DFT results

- Cu3LaS3 (Cmcm): GGA-PBE net magnetization 0.0 μB per atom